Computed values

rhombohedral Zn16AuZr2 [R3m, rhombohedral] by DFT (r2SCAN) -> cell volume per atom 15 Å3/atom
tetragonal ordered Na1.5Li0.5Te [P-4m2, tetragonal] by r²SCAN+rVV10 -> ΔE_hull 40 meV atom⁻¹, E_coh per atom 2.77 eV/atom, mass density 3.10 g/cm3, spin-orbit-corrected formation energy per atom -1.089 eV/atom
monoclinic PdTa2S6 [C2/m, monoclinic], germanium incorporated on the sulfur sublattice (GeS) (site 3 of 3), 1 out of 18 by PET-OMat-S (machine-learned potential) (remark: doubtful: it includes the strain energy of another functional's geometry) -> energy of substitution 2.1 eV
Ti3W2O12 [Pbcn] by DFT (r2SCAN) -> ΔE_f -2.7 eV/atom